Calculated properties

According to r2SCAN, CaLi$_2$PaS$_4$ in I$\bar{4}$m2 has a d$_{NN}$(Pa–S) of 2.68 angstrom, a d$_{NN}$(Ca–S) of 2.77 angstrom and a d$_{NN}$(Li–S) of 2.77 angstrom.
At the r2SCAN level, β-BeLi$_2$O$_4$Si shows an elastic modulus c$_{46}$ of -1.6 GPa.